First-principles data

When tetragonal FeNi2Zn in P4/mmm is calculated with DFT-r2SCAN, the net magnetic moment is 1.0 μB per atom.
We ran MACE-MPA-0 (machine-learned potential) on MgZn2O3 in P-3m1 and found that its volume is 10 Å³ per atom.
We ran EAM (force field) on L12 AuAg3 in Pm-3m and found that its volume is 17 Å³ per atom.
We ran HSE06+D3 on orthorhombic Cs2Te (dicesium telluride) in Pnma and found that its volume is 46 Å³ per atom.
We ran r2SCAN+U on graftonite-type iron(II) orthophosphate and found that its elastic constant (C11) is 116 GPa, its elastic constant (C12) is 82.2 GPa, its elastic constant (C13) is 41.1 GPa, its elastic constant (C22) is 134 GPa, its elastic constant (C23) is 81.4 GPa and its elastic constant (C33) is 167 GPa.
We ran DFT-r2SCAN on a random alloy of W0.75Mo0.25 in Im-3m and found that its mixing energy is 1.0 meV/atom, its interaction parameter is 0.005 eV per shared site, its density is 16.97 g/cm³ and its volume above Vegard's law is 0.0 %.
When monoclinic LiCd2InTeSe3 in Cm is calculated with PET-MAD-S 1.6+D3(BJ) (machine-learned potential), the volume is 28 Å³ per atom.
We ran DFT-r2SCAN on tetragonal La2MnNi3As4 in P-4m2 and found that its mean Bader charge (La) is 1.57 e, its mean Bader charge (Mn) is 0.68 e, its mean Bader charge (Ni) is -0.16 e and its mean Bader charge (As) is -0.83 e.
We ran r2SCAN + spin-orbit coupling on YMgGaS4 in Imma and found that its valence split off energy is 0.091 eV, its valence spin splitting is 0.00 meV, its valence spin splitting coefficient α is 0.00 eV Å, its conduction spin splitting is 0.00 meV and its conduction spin splitting coefficient α is 0.00 eV Å.
When rhombohedral Mg2Zn3Al in R-3m (ε_biax = -0.8% in the (0001) plane) is calculated with DFT-HSE06, the lowest optical phonon at the zone centre (negative if imaginary) is 73.68 cm⁻¹.
When hexagonal In3AuAl3Ge2 in P-62m is calculated with DFT-HSE06, the formation energy is 0.0 eV per atom.
When monoclinic Rb5SiO4(OH) in C2/m is calculated with DFT-r2SCAN, the mean on site force constant (Rb) is 47 N/m, the mean on site force constant (H) is 277 N/m, the mean on site force constant (Si) is 675 N/m and the mean on site force constant (O) is 229 N/m.
When tetragonal La2Y2Ge2O in I4/mmm is calculated with HISS, the density of states within about 0.2 eV of the Fermi level is 0.788 states/eV per atom.
We ran DFT-HSE06 on a F_O center in rhombohedral lanthanum aluminium oxide and found that its net spin moment (charge +1) is 0 μB.
We ran r2SCAN+U on orthorhombic Rb4U3O10 in Cmmm and found that its energy above hull is 20 meV/atom and its density is 6.82 g/cm³.
When Ni15PdSb4 in P4/mmm is calculated with DFT-r2SCAN, the net spin moment (with spin-orbit coupling) is 1.82 μB per formula unit.
When cubic MgLaCuZn in F-43m (using the MgScCuZn cell parameters) is calculated with DFT-PBEsol, the electron-phonon coupling constant λ is 0.297 and the electrons' mean free path at 300 K is 9.917 nm.
When the C(0001) (P6_3/mmc)/ScB2(0001) (P6/mmm) interface, fit 4 is calculated with r2SCAN+rVV10, the work of separation is 1.73 J/m², the shortest distance across is 2.36 Å and the contact potential is 0.0285 eV.
We ran DFT-r2SCAN on orthorhombic Pr2Co2Al in Immm and found that its electrons per atom (filled shells, Pr 5d) is 2.4, its band centre from the Fermi level (filled shells, Pr 5d) is -1.91 eV, its electrons per atom (filled shells, Co 3d) is 7.8, its band centre from the Fermi level (filled shells, Co 3d) is -2.05 eV, its electrons per atom (filled shells, Al 3p) is 2.4 and its band centre from the Fermi level (filled shells, Al 3p) is -2.18 eV.
When MgSiAs2(001) (I-42d) on ZnSnP2(100) (I-42d), fit 3 is calculated with r2SCAN+rVV10 (remark: not checked against measurements), the valence offset (film less substrate) is -0.01 eV and the conduction offset (film less substrate) is 0.15 eV.
We ran DFT-r2SCAN on tetragonal Ti3GaC in P4/mbm and found that its absorption of a small sphere in water (400 to 700 nm) is 11 μm²/μm³ and its absorption of a small sphere in water (700 to 1350 nm) is 4.7 μm²/μm³.
We ran r2SCAN with HSE06 band edges on ErAs on diamond(001) (remark: this method failed its lab check; 4f levels left out) and found that its electron barrier is 3.76 eV and its hole barrier is 1.53 eV.
We ran DFT-PBEsol on tetragonal CaZnCl4 in I4_1/a and found that its mean electron effective mass is 0.40 electron masses.
We ran DFT-r2SCAN on the Mössbauer signal from 119Sn nuclei in tetragonal Ca3LaSn12 in P4/mmm and found that its mean isomer shift against CaSnO3 or SnO2 is 2.56 mm/s.
We ran DFT-r2SCAN on HfGa12 in Im-3 and found that its interband ε2 (3 eV) is 14 and its interband ε2 (5 eV) is 4.4.
When HfO2(010) (Pbca) with a HfSi2(010) (Cmcm) overlayer is calculated with r2SCAN+rVV10 with HSE06 band edges (remark: this method failed a lab check: a barrier's change between two metals on one substrate), the electron barrier is 1.54 eV and the hole barrier is 4.47 eV.
We ran DFT-r2SCAN on orthorhombic Sr2TiSiO6 in P2_12_12_1 and found that its calculated band gap is 3.5 eV.
When Zn3(BO3)2 in P-1 is calculated with DFT-r2SCAN, the highest polar longitudinal frequency is 1397 cm-1.
We ran DFT-r2SCAN on the (112) surface of ZrTe in I41md and found that its surface energy is 1.1 J/m².
We ran r2SCAN+U+rVV10 on monoclinic WF5 (tungsten(V) fluoride) in C2/c and found that its elastic constant (C46) is 0.7 GPa.
We ran r2SCAN+rVV10 on tetragonal Y5AuTe4 in I4/m and found that its formation energy is -1.5 eV per atom.
When monoclinic La2RuAu in P2/m is calculated with DFT-r2SCAN, the field gradient Vzz (La) is 7.10 ×10²¹ V/m², the quadrupole coupling size (La) is 35.4 MHz, the highest NQR line (La) is 7.55 MHz, the field gradient Vzz (Ru) is -12.1 ×10²¹ V/m² and the field gradient's asymmetry (Ru) is 0.16.